First-principles data

| Compound | Symmetry | Method | low-frequency dielectric constant | experimental value |
|---|---|---|---|---|
| ZnS | P63mc | r²SCAN | 8.5 | ZnS (phase not stated): static permittivity 8.7 (polycrystal, 298 K, DC) |